Calculated properties

| Formula | Space group | Functional | Result |
|---|---|---|---|
| monoclinic SrSbS2I | P2_1/m | r2SCAN+rVV10 | EFG tensor eigenvalue V_zz for Sr 4.85 ×10²¹ V/m²; quadrupole asymmetry parameter for strontium 0.41; modulus of the strontium nuclear quadrupole coupling e²Qq/h 35.7 MHz; highest Sr NQR frequency 5.87 MHz; EFG tensor eigenvalue V_zz for Sb -27.9 ×10²¹ V/m²; quadrupole asymmetry parameter for antimony 0.84 |
| cubic rubidium hexafluorotitanate(IV) | - | r²SCAN | EFG tensor eigenvalue V_zz for Rb 0.00 ×10²¹ V/m²; EFG tensor eigenvalue V_zz for Ti 0.00 ×10²¹ V/m²; EFG tensor eigenvalue V_zz for F 3.31 ×10²¹ V/m²; quadrupole asymmetry parameter for fluorine 0.00 |
| cubic HfZrNi4 | F-43m | r²SCAN | EFG tensor eigenvalue V_zz for Hf 0.00 ×10²¹ V/m²; EFG tensor eigenvalue V_zz for Zr 0.00 ×10²¹ V/m²; EFG tensor eigenvalue V_zz for Ni -2.04 ×10²¹ V/m²; quadrupole asymmetry parameter for nickel 0.00; modulus of the nickel nuclear quadrupole coupling e²Qq/h 7.99 MHz; highest Ni NQR frequency 3.99 MHz |
| Ba3HfV2O9 | C2 | r2SCAN+U | EFG tensor eigenvalue V_zz for Hf -7.26 ×10²¹ V/m²; quadrupole asymmetry parameter for hafnium 0.42; modulus of the hafnium nuclear quadrupole coupling e²Qq/h 592 MHz; highest Hf NQR frequency 124 MHz; EFG tensor eigenvalue V_zz for V -2.96 ×10²¹ V/m²; quadrupole asymmetry parameter for vanadium 0.26 |
| rhombohedral NaAm3TaO6 | R-3c | r²SCAN | EFG tensor eigenvalue V_zz for Na -1.22 ×10²¹ V/m²; quadrupole asymmetry parameter for sodium 0.02; modulus of the sodium nuclear quadrupole coupling e²Qq/h 3.06 MHz; highest Na NQR frequency 1.53 MHz; EFG tensor eigenvalue V_zz for Ta 1.22 ×10²¹ V/m²; quadrupole asymmetry parameter for tantalum 0.82 |
| monoclinic FeHC5O4 | C2/m | r²SCAN | EFG tensor eigenvalue V_zz for Fe 14.3 ×10²¹ V/m²; quadrupole asymmetry parameter for iron 0.46; EFG tensor eigenvalue V_zz for H 2.85 ×10²¹ V/m²; quadrupole asymmetry parameter for hydrogen 0.04; modulus of the hydrogen nuclear quadrupole coupling e²Qq/h 0.197 MHz; highest H NQR frequency 0.150 MHz |
| hexagonal SrCaNi4Ge2 | P-6m2 | r²SCAN | EFG tensor eigenvalue V_zz for Sr -9.72 ×10²¹ V/m²; quadrupole asymmetry parameter for strontium 0.00; modulus of the strontium nuclear quadrupole coupling e²Qq/h 71.7 MHz; highest Sr NQR frequency 12.0 MHz; EFG tensor eigenvalue V_zz for Ca -3.58 ×10²¹ V/m²; quadrupole asymmetry parameter for calcium 0.00 |
| rhombohedral Mn4SnS8 | R-3m | r²SCAN | EFG tensor eigenvalue V_zz for Sn -4.39 ×10²¹ V/m²; quadrupole asymmetry parameter for tin 0.00 |
| SrCuAl3 | I4mm | r²SCAN | EFG tensor eigenvalue V_zz for Sr 3.12 ×10²¹ V/m²; quadrupole asymmetry parameter for strontium 0.00; modulus of the strontium nuclear quadrupole coupling e²Qq/h 23.0 MHz; highest Sr NQR frequency 3.83 MHz; EFG tensor eigenvalue V_zz for Cu -0.73 ×10²¹ V/m²; quadrupole asymmetry parameter for copper 0.00 |
| orthorhombic La2Mg3Ag4 | Cmce | r²SCAN | EFG tensor eigenvalue V_zz for La -2.62 ×10²¹ V/m²; quadrupole asymmetry parameter for lanthanum 0.91; modulus of the lanthanum nuclear quadrupole coupling e²Qq/h 13.0 MHz; highest La NQR frequency 2.54 MHz |
| tetragonal Y3RuAu2 | P4/mmm | r²SCAN | EFG tensor eigenvalue V_zz for Ru 3.10 ×10²¹ V/m²; quadrupole asymmetry parameter for ruthenium 0.00; modulus of the ruthenium nuclear quadrupole coupling e²Qq/h 34.5 MHz; highest Ru NQR frequency 10.3 MHz |
| orthorhombic Cs2Au2SnS4 | Fddd | r2SCAN+rVV10 | EFG tensor eigenvalue V_zz for S -13.4 ×10²¹ V/m²; quadrupole asymmetry parameter for sulfur 0.59; modulus of the sulfur nuclear quadrupole coupling e²Qq/h 22.5 MHz; highest S NQR frequency 11.9 MHz |
| triclinic C13H12AgN3O3 | P-1 | r2SCAN+rVV10 | EFG tensor eigenvalue V_zz for Ag -10.9 ×10²¹ V/m²; quadrupole asymmetry parameter for silver 0.95 |
| alpha-NaAlO2 | R-3m | r²SCAN | EFG tensor eigenvalue V_zz for Na -1.83 ×10²¹ V/m²; quadrupole asymmetry parameter for sodium 0.00; modulus of the sodium nuclear quadrupole coupling e²Qq/h 4.61 MHz; highest Na NQR frequency 2.30 MHz; EFG tensor eigenvalue V_zz for Al 0.81 ×10²¹ V/m²; quadrupole asymmetry parameter for aluminum 0.00 |
| monoclinic RaCaBr4 | P2/c | r2SCAN+rVV10 | EFG tensor eigenvalue V_zz for Ra -6.94 ×10²¹ V/m²; quadrupole asymmetry parameter for radium 0.46; EFG tensor eigenvalue V_zz for Ca 1.09 ×10²¹ V/m²; quadrupole asymmetry parameter for calcium 0.90; modulus of the calcium nuclear quadrupole coupling e²Qq/h 1.08 MHz; highest Ca NQR frequency 0.211 MHz |
| orthorhombic SrNi4As2 | Cmmm | r²SCAN | EFG tensor eigenvalue V_zz for Sr -3.35 ×10²¹ V/m²; quadrupole asymmetry parameter for strontium 0.20; modulus of the strontium nuclear quadrupole coupling e²Qq/h 24.7 MHz; highest Sr NQR frequency 4.11 MHz; EFG tensor eigenvalue V_zz for As 6.31 ×10²¹ V/m²; quadrupole asymmetry parameter for arsenic 0.14 |
| monoclinic gadolinium digermanate | C2/m | r²SCAN | EFG tensor eigenvalue V_zz for Gd 17.0 ×10²¹ V/m²; quadrupole asymmetry parameter for gadolinium 0.87; modulus of the gadolinium nuclear quadrupole coupling e²Qq/h 521 MHz; highest Gd NQR frequency 291 MHz; EFG tensor eigenvalue V_zz for Ge 6.21 ×10²¹ V/m²; quadrupole asymmetry parameter for germanium 0.22 |
| monoclinic FeCrO4F | C2/c | r2SCAN+U | EFG tensor eigenvalue V_zz for Fe 1.80 ×10²¹ V/m²; quadrupole asymmetry parameter for iron 0.57; EFG tensor eigenvalue V_zz for Cr -1.43 ×10²¹ V/m²; quadrupole asymmetry parameter for chromium 0.71; modulus of the chromium nuclear quadrupole coupling e²Qq/h 5.20 MHz; highest Cr NQR frequency 2.81 MHz |
| monoclinic Fr2Li2P2Se6 | C2/m | r2SCAN+rVV10 | EFG tensor eigenvalue V_zz for Fr 18.6 ×10²¹ V/m²; quadrupole asymmetry parameter for francium 0.30; EFG tensor eigenvalue V_zz for Li 0.157 ×10²¹ V/m²; quadrupole asymmetry parameter for lithium 0.80; modulus of the lithium nuclear quadrupole coupling e²Qq/h 0.152 MHz; highest Li NQR frequency 0.084 MHz |
| monoclinic LiCl5 | Cm | r2SCAN+rVV10 | EFG tensor eigenvalue V_zz for Li 0.133 ×10²¹ V/m²; quadrupole asymmetry parameter for lithium 0.13; modulus of the lithium nuclear quadrupole coupling e²Qq/h 0.128 MHz; highest Li NQR frequency 0.064 MHz |
| Ti(HPO4)2·H2O | P21/c | r2SCAN+rVV10 | EFG tensor eigenvalue V_zz for Ti -0.38 ×10²¹ V/m²; quadrupole asymmetry parameter for titanium 0.30; modulus of the titanium nuclear quadrupole coupling e²Qq/h 2.25 MHz; highest Ti NQR frequency 0.477 MHz |
| triclinic AgIrO4 | P-1 | r²SCAN | EFG tensor eigenvalue V_zz for Ag 4.28 ×10²¹ V/m² |
| tetragonal YMgSn2 | P4/mmm | r²SCAN | EFG tensor eigenvalue V_zz for Y -1.04 ×10²¹ V/m²; quadrupole asymmetry parameter for yttrium 0.00; EFG tensor eigenvalue V_zz for Mg 0.70 ×10²¹ V/m²; quadrupole asymmetry parameter for magnesium 0.00; modulus of the magnesium nuclear quadrupole coupling e²Qq/h 3.35 MHz; highest Mg NQR frequency 1.01 MHz |
| monoclinic CsCl4 | P2_1/c | r2SCAN+rVV10 | EFG tensor eigenvalue V_zz for Cs 2.37 ×10²¹ V/m²; quadrupole asymmetry parameter for cesium 0.59; modulus of the cesium nuclear quadrupole coupling e²Qq/h 0.196 MHz; highest Cs NQR frequency 0.041 MHz |